formula, symmetry, system, functional, remark, ΔEf [eV]
MgPt3, "I4/mmm, tetragonal", "Pt_Mg^0 defect, Mg-rich case, periodic cell with 32 atoms", MS0, doubtful: it includes the strain energy of another functional's geometry, 3.12